First-principles data

Crystal, Space group, Case, Functional, Remark, Result
Ga2Ag2Te3Se, "C2, monoclinic", "Si_Ga, growth conditions giving the lowest defect formation energy", r2SCAN+rVV10 with HSE06 band edges, further charges may be stable, formation energy (EF = Eg/2) 0.79 eV
C6H17PN2O5, "P-1, triclinic", -, ωB97X, -, calculated lowest direct bandgap 11.19 eV
B2CS, "I-42d, tetragonal", Vac_C, r2SCAN with HSE06 band edges, further charges may be stable, emission bandwidth at 300 K for hole capture by a center of charge +1 0.40 eV
ordered ZnSe0.5S0.5, "P-4m2, tetragonal", "N_Se, growth conditions giving the lowest defect formation energy", r2SCAN with HSE06 band edges, -, formation energy E_f of the defect with charge +1 for a Fermi level at the top of the valence band 3.17 eV; formation energy E_f of the defect with charge 0 for a Fermi level at the top of the valence band 2.83 eV; formation energy E_f of the defect with charge -1 for a Fermi level at the top of the valence band 2.93 eV
Rb2VO2F3, Pnma, -, r²SCAN, -, Vzz(V) -5.35 ×10²¹ V/m²; electric field gradient asymmetry η at the vanadium nucleus 0.11; size of the V NMR quadrupolar coupling CQ 6.73 MHz; highest V NQR frequency 1.44 MHz; Vzz(O) 3.89 ×10²¹ V/m²; electric field gradient asymmetry η at the oxygen nucleus 0.94
BaCu2GeSe4, P3121, "Nd on Cu's site, in the growth that favours it most", r2SCAN+rVV10 with HSE06 band edges, further charges may be stable, formation energy (EF = Eg/2) 2.87 eV
Ti4CN3, R-3m, -, r2SCAN+rVV10, -, E_form -1.8 eV atom⁻¹
calcium platinum germanide Ca2Pt2Ge3, "Cmcm, orthorhombic", -, r²SCAN, -, L* 73; CIELAB a* 0.00; CIE 1976 b* coordinate -1; CIELAB chroma C* 1
Sc-Zr-W compound ScZrW4, "F-43m, cubic", ε_biax = -0.75% in the (111) plane, r2SCAN+SOC, -, mean atomic volume 18 Å^3/atom
neodymium palladium silicide NdPd2Si2, "I4/mmm, tetragonal", -, r²SCAN, -, pressure derivative of the highest mode frequency 7.9 cm-1/GPa; Gruneisen parameter of the highest phonon mode 2.66; minimum mode Grüneisen parameter for frequencies at or above 50 cm-1 1.63; volumetric elastic modulus 134 GPa
YNi3 on AlSb(001), -, -, r2SCAN with HSE06 band edges, this method failed its lab check, Ec − EF at the interface 0.53 eV; EF − Ev at the interface 1.04 eV
SrPdGa, Pbcm, -, r²SCAN, -, Fermi-level density of states 0.37 per eV per atom
strontium niobium oxide Sr5Nb5O17, "Pnnm, orthorhombic", -, r²SCAN, -, E_form -3.2 eV atom⁻¹
Ti-V-Ru-Sn compound TiVRuSn, "F-43m, cubic", -, r2SCAN+D3(BJ), -, D(E) averaged from about 0.2 eV below to about 0.2 eV above EF 0.104 states/eV per atom; spin polarization near the Fermi level -73.90 %; maximum site-projected spin moment 2.516 Bohr magnetons
Bi2Ge2S5, "P-3m1, trigonal", -, r2SCAN+rVV10 shifted to the HSE06 gap, -, ordinary refractive index at 589 nm 5.99; index of refraction for c-polarized light (589 nm) 5.02
barium yttrium copper telluride BaYCuTe3, "Cmcm, orthorhombic", Y_Ba, HSE, -, transition level ε(1+/0) measured from the VBM 1.13 eV; transition level ε(1+/0) measured down from the CBM 0.03 eV
cesium thallium gallium chloride Cs2TlGaCl6, "Fm-3m, cubic", -, r2SCAN+rVV10, -, Ga–Cl nearest-neighbor distance 2.37 Å; Tl–Cl nearest-neighbor distance 2.98 Å; Cs–Cl nearest-neighbor distance 3.80 Å
platinum aluminum oxide Pt3AlO8, "R-3m, rhombohedral", -, r2SCAN+rVV10, -, ε2 at 3 eV excluding the intraband (Drude) term 1.9; ε2 at 5 eV excluding the intraband (Drude) term 6.1
yttrium gold sulfide YAuS2, "R-3m, rhombohedral", -, r²SCAN, -, mean atomic volume 27 Å^3/atom
MgPdZnIn, Pmmm, -, r²SCAN, -, unscreened free-electron (Drude) plasma energy 7.75 eV; unscreened plasma energy (minimum over polarisation directions) 7.04 eV; energy of the lowest plasmon mode 12.57 eV; plasmonic quality factor −ε1/ε2 at 633 nm 1.2; fraction of incident sunlight absorbed by an opaque specimen 25 %; daylight transmittance of a 10 nm film 26 %
Ni-Zn compound Ni3Zn, "Pm-3m, cubic", (221) slab, r²SCAN, -, surface energy 2.1 J/m2
WHfCSi, "R3m, rhombohedral", pressurized to 10 GPa, LDA, -, calculated energy gap 0.0 eV
LaS(100) (Fm-3m)/Ti3Al(0001) (P6_3/mmc), -, -, r2SCAN+rVV10, -, work of separation 1.85 J/m2; smallest cross-interface atomic separation 2.53 Å; ΔΦ (LaS relative to Ti3Al) -2.38 eV
La-Au-In compound LaAu2In4, "Pnma, orthorhombic", -, r²SCAN, -, reflectance at a wavelength of 450 nm 63 %; reflectance at a wavelength of 550 nm 62 %; reflectance at a wavelength of 633 nm 63 %; reflectance at a wavelength of 650 nm 63 %